First-principles data

DFT-r2SCAN gives corundum-type In2O3 in R-3c a Fröhlich-model mass m* of valence-band holes of 4.3 mₑ and an electron Fröhlich mass of 0.19 mₑ.
DFT-r2SCAN gives Ag$_{13}$Au$_3$ in Amm2 a formation enthalpy of -0.04 eV/atom.
r2SCAN+U gives FeLaO$_6$W in Pc a shear modulus μ of 67.6 GPa, a Young's modulus of 179 GPa, a lateral contraction ratio ν of 0.33, a crystallographic density D$_x$ of 6.76 g/cm³, a bulk modulus of 171 GPa and a universal elastic anisotropy index of 0.14.
DFT-r2SCAN predicts that Ba$_4$PdSr$_2$ in C2/m has a 46 component of the elastic stiffness tensor in Voigt notation of -0.3 GPa.
r2SCAN with HSE06 band edges gives a bromine atom occupying a tellurium lattice site in PtSnTe in Pca2$_1$ (at the chemical potential limit most favorable to the defect) (remark: further charges may be stable) a formation energy (charge +1, Fermi level at VBM) of 0.63 eV and a formation energy (charge 0, Fermi level at VBM) of 0.79 eV.
DFT-r2SCAN predicts that AlC$_2$Nb$_4$Ti in P$\bar{6}$m2 has a formation enthalpy of -0.50 eV/atom.
r2SCAN with HSE06 band edges predicts that a silicon atom occupying a nitrogen lattice site in Hf$_2$N$_2$O in P1 (1a site at (0.98, 0.2, 0.92)) (remark: further charges may be stable) has an ε(+/3+) − E$_v$ of 1.85 eV, an E$_c$ − ε(+/3+) of 1.32 eV, an ε(-/+) − E$_v$ of 2.26 eV and an E$_c$ − ε(-/+) of 0.90 eV.
DFT-HSE06 predicts that K8I3Br4Cl in R-3m has a theoretical band-gap energy (incl. SOC) of 4.79 eV.
r2SCAN+rVV10 gives a-Ti$_{18.7}$Ta$_{6.6}$Nb$_{5.9}$O$_{68.8}$ (remark: a learned potential made the glass) a clamped-ion relative permittivity of 5.14 and an ε(0) of 27.4.
MACE-MPA-0 (machine-learned potential) predicts that SrEuGa8 in C2/m (remark: without LO-TO splitting) has a highest phonon wavenumber at q = 0 (without LO–TO splitting) of 219 1/cm.
DFT-r2SCAN predicts that Ge$_3$Mn$_5$ in P6$_3$/mcm has a crystallographic density D$_x$ of 7.31 g/cm³.
DFT-PBEsol gives Ir$_2$Rh in I4/mmm a theoretical E$_{gap}$ of 0.00 eV.
DFT-r2SCAN gives AlCa$_2$GaO$_5$ in Ima2 a 11 component of the elastic stiffness tensor in Voigt notation of 242 GPa, a 12 component of the elastic stiffness tensor in Voigt notation of 143 GPa, a 13 component of the elastic stiffness tensor in Voigt notation of 109 GPa, a 22 component of the elastic stiffness tensor in Voigt notation of 249 GPa, a 23 component of the elastic stiffness tensor in Voigt notation of 52.8 GPa and a 33 component of the elastic stiffness tensor in Voigt notation of 264 GPa.
r2SCAN+rVV10 predicts that C10H24AlNO in P-1 has an EFG tensor eigenvalue V$_{zz}$ for N of -15.0 ×10²¹ V/m², an electric field gradient asymmetry η at the nitrogen nucleus of 0.84, a magnitude of e²qQ/h at the N site of 7.40 MHz, a highest NQR transition frequency for N of 7.09 MHz, an EFG tensor eigenvalue V$_{zz}$ for Al of 6.42 ×10²¹ V/m² and an electric field gradient asymmetry η at the aluminum nucleus of 0.91.
r2SCAN with HSE06 band edges gives an oxygen atom occupying a sulfur lattice site in S$_2$Sn in Fd$\bar{3}$m a zero-phonon line energy E$_{ZPL}$ for capture of an electron by the defect with charge +1 of 1.84 eV, a reorganisation energy λ for electron capture by a centre of charge +1 of 0.50 eV, a mean phonon energy of the q → q − 1 electron-capture transition with q = +1 of 27 meV, a lower bound on the Huang–Rhys factor S for electron capture in charge state +1 of 18.7, a classical nonradiative multiphonon (NMP) barrier for electron capture in charge state +1 of 0.91 eV and a PL peak position for radiative electron capture by the +1 charge state of 1.35 eV.
DFT-r2SCAN predicts that CoErGa$_5$ in P4/mmm has a formation enthalpy of -0.46 eV/atom.
MS2 predicts that C11b AlCr$_2$ in I4/mmm (+1.6% biaxial (110) strain at constant perpendicular cell length) has a density of states within about 0.2 eV of the Fermi energy of 0.702 states/eV per atom, an average band velocity magnitude at E$_F$ of 3.338 10⁵ m/s, an E$_{strain}$ of 8.765 meV/atom and a direction-averaged in-plane stress σ$_{ip}$ (positive for tension) of 6.976 GPa.
r2SCAN with HSE06's shift gives amorphous La51Hf39Zr10 oxynitride with 10% N (remark: a learned potential made the glass) a theoretical optical band gap E$_g$ from the Tauc plot of 4.188 eV and a n(633 nm) of 2.126.
r2SCAN+rVV10 predicts that double-layer NiCl$_2$O$_8$ has a work of separation of 0.187 J m-2, a tangential stiffness of 58.1 GPa/nm and an interlayer gap between outermost atomic planes of 0.763 Å.
r2SCAN+U gives Ba2NpI8 in C2/m a formation energy relative to the convex hull of 89 meV/atom and a crystallographic density D$_x$ of 4.47 g/cm³.
DFT-r2SCAN gives BaK$_2$O$_5$Os in Immm an electron effective mass along b of 0.69 mₑ, an electron mass parallel to the a-axis of 1.8 mₑ and an electron effective mass along the c axis of 3.4 mₑ.
r2SCAN+U gives MnO$_4$SiZn in Cmcm (remark: without LO-TO splitting) a highest phonon wavenumber at q = 0 (without LO–TO splitting) of 940 1/cm.
vdW-DF3-opt1 gives a (100)-oriented GaNi$_4$Ta surface in C2/m (film 4.2 angstroms in thickness) (remark: doubtful: it includes the strain energy of another functional's geometry) a specific surface energy of 2.10 J m-2.
DFT-r2SCAN predicts that AgMg$_2$Pd$_3$ in P4/mmm has a V/N of 15.7 Å³ per atom.